| crystal | functional | remark | result | observed |
|---|---|---|---|---|
| Ga0.125Al0.875N/AlN, coherently strained to (0001)-oriented GaN | HSE06 with spin–orbit coupling | - | conduction band discontinuity ΔE_c (positive if higher in AlN) 0.254 eV; calculated bandgap of Ga0.125Al0.875N 4.80 eV; calculated bandgap of AlN 5.08 eV | - |
| ZnO/Mg0.1875Cd0.125Zn0.6875O, coherently strained to (0001)-oriented ZnO | HSE06 with spin–orbit coupling | - | conduction band discontinuity ΔE_c (positive if higher in Mg0.1875Cd0.125Zn0.6875O) -0.101 eV; calculated bandgap of ZnO 2.47 eV; calculated bandgap of Mg0.1875Cd0.125Zn0.6875O 2.47 eV | - |
| PbTiO3/KNbO3, coherently strained to (001)-oriented K0.5Na0.5TaO3 | a dielectric-dependent hybrid with spin–orbit coupling | this method failed a lab check: barrier for electrons | conduction band discontinuity ΔE_c (positive if higher in KNbO3) -0.531 eV | - |
| CdTe/CdS0.1875Te0.8125 on CdTe(110) | HSE06 with spin–orbit coupling | - | conduction band discontinuity ΔE_c (positive if higher in CdS0.1875Te0.8125) -0.296 eV; valence band discontinuity ΔE_v (positive if higher in CdTe) 0.0705 eV; calculated bandgap of CdTe 1.27 eV; calculated bandgap of CdS0.1875Te0.8125 1.04 eV | - |
| InP0.6875As0.3125/InP, coherently strained to (001)-oriented InP0.6875As0.3125 | HSE06 with spin–orbit coupling | - | conduction band discontinuity ΔE_c (positive if higher in InP) 0.148 eV; valence band discontinuity ΔE_v (positive if higher in InP0.6875As0.3125) 0.118 eV; calculated bandgap of InP0.6875As0.3125 1.007 eV; calculated bandgap of InP 1.273 eV | - |
| Ge/ZnSe, coherently strained to (110)-oriented Ge | HSE06 with spin–orbit coupling | this method failed a lab check: barrier for electrons | conduction band discontinuity ΔE_c (positive if higher in ZnSe) 0.048 eV | the interface of Ge with ZnSe: conduction band offset 0.51 eV (in size, average value, amorphous and crystalline Ge, photoemission) |
| In0.3125Al0.6875As/InAs0.375P0.625 on In0.5625Al0.4375As(001) | HSE06 with spin–orbit coupling | - | conduction band discontinuity ΔE_c (positive if higher in InAs0.375P0.625) -0.664 eV; valence band discontinuity ΔE_v (positive if higher in In0.3125Al0.6875As) -0.0569 eV; calculated bandgap of In0.3125Al0.6875As 1.67 eV; calculated bandgap of InAs0.375P0.625 0.953 eV | - |
| In0.1875Ga0.8125Sb/In0.25Al0.75As0.1875Sb0.8125 on GaSb(001) | HSE06 with spin–orbit coupling | - | conduction band discontinuity ΔE_c (positive if higher in In0.25Al0.75As0.1875Sb0.8125) 0.549 eV; valence band discontinuity ΔE_v (positive if higher in In0.1875Ga0.8125Sb) 0.441 eV; calculated bandgap of In0.1875Ga0.8125Sb 0.425 eV; calculated bandgap of In0.25Al0.75As0.1875Sb0.8125 1.42 eV | - |